Calculated properties

We ran SevenNet-0 (machine-learned potential) on orthorhombic Nb5VMoMn [Amm2] and found that its conventional cell volume (16 atoms) is 263.1 Å³.